Computed values

Q: What does r2SCAN give for the Au-Cu-Al compound AuCuAl (P3m1, No. 156) (using the AuCuZn cell parameters)?
A: The near-Fermi-level density of states (DOS, window half-width ≈ 0.2 eV) is 0.229 states/eV per atom, the average Fermi velocity is 10.78 10⁵ m/s, the Drude plasma energy ħω_p averaged over directions is 7.603 eV, the in-plane Drude plasma frequency is 8.018 eV, the Drude plasma frequency for light polarized along c is 6.698 eV and the ρ × λ (directional average) is 10.20 10⁻¹⁶ Ω m².

Task: estimate the PBEsol result for a (100) slab of gold copper silicide (Au₂Cu₈Si) (with a thickness of about 13 Å, orientation given in the ordered crystal's own axes).
Answer: near-Fermi-level density of states (DOS, window half-width ≈ 0.2 eV) 0.279 states/eV per atom

Task: estimate the PBEsol result for the Ir-Ag-Cu compound IrAgCu₂ (P2/m, No. 10).
Answer: near-Fermi-level density of states (DOS, window half-width ≈ 0.2 eV) 0.702 states/eV per atom, average Fermi velocity 3.899 10⁵ m/s, Voigt–Reuss–Hill shear modulus 65.64 GPa, E_VRH 177.3 GPa, Drude plasma energy ħω_p averaged over directions 5.882 eV and ρ × λ (directional average) 8.402 10⁻¹⁶ Ω m²

Q: What does r2SCAN give for the (101) facet of vanadium tungsten silicide (VW₄Si₃) (I4/mcm, No. 140) (4.3 Å thin film)?
A: The near-Fermi-level density of states (DOS, window half-width ≈ 0.2 eV) is 0.424 states/eV per atom.

Task: estimate the LDA result for the (001) facet of zirconium nickel phosphide (ZrNi₄P₂) (P4₂/mnm, No. 136) (5.3 Å thin film).
Answer: near-Fermi-level density of states (DOS, window half-width ≈ 0.2 eV) 0.838 states/eV per atom

Q: What does PBEsol give for Ti2V2C3 (R3m) (at 6 GPa)?
A: The near-Fermi-level density of states (DOS, window half-width ≈ 0.2 eV) is 0.472 states/eV per atom.

Q: What does r2SCAN give for the Nb-Ni compound NbNi₂ (P6/mmm, No. 191)?
A: The near-Fermi-level density of states (DOS, window half-width ≈ 0.2 eV) is 1.355 states/eV per atom and the average Fermi velocity is 3.226 10⁵ m/s.

Task: estimate the PBEsol result for the (100) facet of Mo-Pd compound MoPd₃ (I4/mmm, No. 139) (5.7 Å thin film).
Answer: near-Fermi-level density of states (DOS, window half-width ≈ 0.2 eV) 1.248 states/eV per atom

Task: estimate the LAK result for Al₄BSb₅ (R3m, No. 160).
Answer: near-Fermi-level density of states (DOS, window half-width ≈ 0.2 eV) 0.026 states/eV per atom

Task: estimate the mBEEF result for C₄SiTiV₂ (P3m1, No. 156).
Answer: near-Fermi-level density of states (DOS, window half-width ≈ 0.2 eV) 0.446 states/eV per atom

Q: What does MS-B86bl give for titanium niobium carbide (Ti₃Nb₂C₄) (C2/m, No. 12)?
A: The near-Fermi-level density of states (DOS, window half-width ≈ 0.2 eV) is 0.341 states/eV per atom.

Q: What does LDA give for the Ag-Au compound AgAu (Pmma, No. 51)?
A: The near-Fermi-level density of states (DOS, window half-width ≈ 0.2 eV) is 0.287 states/eV per atom and the average Fermi velocity is 10.76 10⁵ m/s.

Task: estimate the TM result for the (010) facet of Ni-Al compound Ni₅Al (Pmmn, No. 59) (11.1 Å thin film).
Answer: near-Fermi-level density of states (DOS, window half-width ≈ 0.2 eV) 1.066 states/eV per atom, spin polarization around the Fermi energy -54.52 % and highest spin magnetic moment among all atomic sites 0.475 μB

Q: What does PBEsol+SOC give for the (100) facet of Co-Pt compound Co₂Pt (C2/m, No. 12) (3.9 Å thin film)?
A: The near-Fermi-level density of states (DOS, window half-width ≈ 0.2 eV) is 1.352 states/eV per atom, the highest spin magnetic moment among all atomic sites is 1.968 μB and the max. abs. orbital moment on a single atom is 0.165 μB.

Q: What does LDA give for NbPt₂Se₄Te₂ (Cm, No. 8)?
A: The near-Fermi-level density of states (DOS, window half-width ≈ 0.2 eV) is 0.480 states/eV per atom.

Q: What does LAK give for the W-Rh-Sn compound WRh₆Sn (P4/mmm, No. 123)?
A: The near-Fermi-level density of states (DOS, window half-width ≈ 0.2 eV) is 0.563 states/eV per atom.

Q: What does HSE06 give for the Ti-Nb-Ru-Co compound TiNbRu₂Co₂ (Imm2, No. 44)?
A: The near-Fermi-level density of states (DOS, window half-width ≈ 0.2 eV) is 0.847 states/eV per atom.

Q: What does r2SCAN give for a (001) film of MgZr (about 10 Å thick ({100} on the underlying cubic axes), with Cd for the outermost Mg)?
A: The near-Fermi-level density of states (DOS, window half-width ≈ 0.2 eV) is 1.134 states/eV per atom.

Q: What does BEEF-vdW give for indium bismuth sulfide (InBiS₂) (P2/c, No. 13)?
A: The near-Fermi-level density of states (DOS, window half-width ≈ 0.2 eV) is 0.161 states/eV per atom.

Q: What does r2SCAN give for titanium platinum selenide (Ti₂PtSe₆) (C2/m, No. 12)?
A: The near-Fermi-level density of states (DOS, window half-width ≈ 0.2 eV) is 0.095 states/eV per atom.

Q: What does vdW-DF-C09 give for the Fe-Pd compound Fe₇Pd (Pmmm, No. 47)?
A: The near-Fermi-level density of states (DOS, window half-width ≈ 0.2 eV) is 1.007 states/eV per atom, the spin polarization around the Fermi energy is -12.39 % and the highest spin magnetic moment among all atomic sites is 2.712 μB.

Task: estimate the PBEsol result for zirconium nickel phosphide (ZrNi₂P₂) (I4/mmm, No. 139) (biaxially strained by -1% in the (100) plane).
Answer: near-Fermi-level density of states (DOS, window half-width ≈ 0.2 eV) 0.346 states/eV per atom, energy difference ΔE with respect to the unstrained lattice 2.776 meV atom⁻¹ and ⟨σ_∥⟩ (tension positive) -3.695 GPa

Q: What does r2SCAN give for the Ti-Nb-Co compound TiNbCo₄ (F4̄3m, No. 216)?
A: The near-Fermi-level density of states (DOS, window half-width ≈ 0.2 eV) is 1.459 states/eV per atom.

Q: What does PBEsol give for tantalum vanadium molybdenum oxide (TaV₂MoO₆) (R3, No. 146) (under biaxial strain of +1.6% in the (0001) plane, other dimensions fixed)?
A: The near-Fermi-level density of states (DOS, window half-width ≈ 0.2 eV) is 0.438 states/eV per atom, the spin polarization around the Fermi energy is 72.65 % and the highest spin magnetic moment among all atomic sites is 1.390 μB.

Task: estimate the r2SCAN result for W5Mo3 (Im-3m) (remark: doubtful).
Answer: near-Fermi-level density of states (DOS, window half-width ≈ 0.2 eV) 0.444 states/eV per atom

Q: What does HSE06 give for Y2Pt4InGa (P-3m1)?
A: The near-Fermi-level density of states (DOS, window half-width ≈ 0.2 eV) is 0.449 states/eV per atom.

Task: estimate the rev-vdW-DF2 result for SSeV (Cm, No. 8).
Answer: near-Fermi-level density of states (DOS, window half-width ≈ 0.2 eV) 0.585 states/eV per atom, spin polarization around the Fermi energy -35.09 % and highest spin magnetic moment among all atomic sites 0.715 μB

Task: estimate the r2SCAN result for the (001) facet of tantalum nickel germanide (TaNiGe) (Pnma, No. 62) (10.7 Å thin film).
Answer: near-Fermi-level density of states (DOS, window half-width ≈ 0.2 eV) 0.677 states/eV per atom

Task: estimate the PBEsol result for the Ta-W compound Ta₃W₄ (R3m, No. 160).
Answer: near-Fermi-level density of states (DOS, window half-width ≈ 0.2 eV) 0.562 states/eV per atom

Task: estimate the HSE12 result for the Nb-Al compound NbAl (Fd3̄m, No. 227) (using the WAl cell parameters).
Answer: near-Fermi-level density of states (DOS, window half-width ≈ 0.2 eV) 0.382 states/eV per atom

Q: What does optB88-vdW give for hafnium zirconium tin telluride (HfZrSnTe₆) (P312, No. 149)?
A: The near-Fermi-level density of states (DOS, window half-width ≈ 0.2 eV) is 0.690 states/eV per atom.

Task: estimate the HSE06 result for the Mg-Ti-Ru-Ir compound MgTiRuIr (F4̄3m, No. 216) (biaxially strained by +1% in the (111) plane).
Answer: near-Fermi-level density of states (DOS, window half-width ≈ 0.2 eV) 0.489 states/eV per atom, average Fermi velocity 6.082 10⁵ m/s, energy difference ΔE with respect to the unstrained lattice 3.095 meV atom⁻¹ and ⟨σ_∥⟩ (tension positive) 3.352 GPa